Computed values

According to r2SCAN+rVV10, Zn2InCrS5 in #6 has a unit-cell volume (18 atoms) of 372.8 Å³ and a volume per atom of 20.71 Å³. At the MACE-MPA-0 (machine-learned potential) level, CaI2 in #136 shows a unit-cell volume (6 atoms) of 263.7 Å³. According to r2SCAN, LaRhPdGa2 in #129 has a volume of the conventional unit cell (Z = 2) of 191.6 Å³ and a volume per atom of 19.16 Å³. At the r2SCAN+rVV10 level, cubic GeTe shows a volume of the conventional unit cell (Z = 4) of 211.0 Å³. According to PBE, zincblende CdS in #216 has a unit cell volume of 208.8 Å³ and a number of formula units Z of 4. According to PET-OMat-S (machine-learned potential), Zr2N in #136 has a volume of the unit cell of 96.99 Å³ and a number of atoms in the cell of 6. At the r2SCAN level, ScAl3B8 in #191 shows a volume of the conventional unit cell (Z = 1) of 105.3 Å³. According to r2SCAN, D8₈ Mn5Si3 has a cell volume (Z = 2) of 202.4 Å³. According to PBE, HgCdSeS in #25 has a cell volume (4 atoms) of 113.6 Å³ and a volume per atom of 28.39 Å³. According to r2SCAN+rVV10, SrBNCl2 in R3m has a unit-cell volume (hexagonal axes, Z = 12) of 1290 Å³. At the PBE+U level, LiPtVO4 in #74 shows a cell volume (Z = 4) of 321.4 Å³. At the HSE06 level, Tl3YF6 in Fm-3m shows a cell volume V of 890.8 Å³, a number of formula units Z of 4 and a volume per atom of 22.27 Å³. According to r2SCAN, InO(OH) in #31 has a cell volume V (Z = 2) of 80.24 Å³ and a volume per atom of 10.03 Å³. At the PET-OMATPES (a learned potential that was trained on r2SCAN), at its own relaxed structure and not DFT's level, fluorite-type SrCl2 in #225 shows a unit cell volume of 342.6 Å³, a number of formula units Z of 4 and a volume per atom of 28.55 Å³. At the PBE level, TaNbC2 in #174 shows a unit-cell volume of 147.2 Å³ and a number of formula units Z of 3. According to r2SCAN+U, T′-La2CuO4 in I4/mmm has a conventional cell volume (14 atoms) of 201.7 Å³.